Simulation summary

## HSi2O3Cl [P3]
r²SCAN+rVV10 results
net magnetic moment: 0.00 μB/formula unit

## Cu$_{2}$Fe [Fmmm, orthorhombic]
GGA-PBEsol results
remark: not the ground state
net magnetic moment: 0.00 μB/formula unit

## Co$_{3}$Fe [P2$_{1}$/m, monoclinic]
r²SCAN results
net magnetic moment: 8.59 μB/formula unit

## B$_{4}$CoFe$_{4}$Pd$_{3}$ [Amm2, orthorhombic]
r²SCAN results
remark: another spin order may be lower
net magnetic moment: 11.65 μB/formula unit

## F$_{6}$LiMnNi [C2/c, monoclinic]
PBE+U results
remark: another spin order may be lower
net magnetic moment: 6.00 μB/formula unit

## AuNi [R-3m, rhombohedral]
LDA results
net magnetic moment: 0.35 μB/formula unit

## Ta3WS8 [R3m]
r²SCAN+rVV10 results
net magnetic moment: 0.00 μB/formula unit

## Cs2HgSnS4 [P-1]
r²SCAN+rVV10 results
net magnetic moment: 0.00 μB/formula unit

## PbTb2I2 [P-3m1]
r²SCAN+rVV10 results
remark: 4f moments left out
net magnetic moment: 0.00 μB/formula unit

## SnCF8 [P31m]
r²SCAN+rVV10 results
net magnetic moment: 0.00 μB/formula unit

## In$_{8}$Se [I4/mmm, tetragonal]
r²SCAN+rVV10 results
net magnetic moment: 0.00 μB/formula unit

## CdMg$_{2}$Te$_{3}$ [Cc, monoclinic]
r²SCANh results
net magnetic moment: 0.00 μB/formula unit

## B$_{2}$Ir$_{3}$Lu [P6/mmm, hexagonal]
r²SCAN results
net magnetic moment: 0.00 μB/formula unit

## Ca2RuIrO6 [C2/m]
r²SCAN+SOC results
remark: other calculations of this phase find no net moment
net magnetic moment: 2.19 μB/formula unit

## Sc3VO4Cl4 [Fmm2]
r²SCAN+SOC results
remark: another spin order may be lower
net magnetic moment: 2.00 μB/formula unit

## Ba3EuTi4O10 [I4/mmm]
HISS results
remark: another spin order may be lower
net magnetic moment: 7.07 μB/formula unit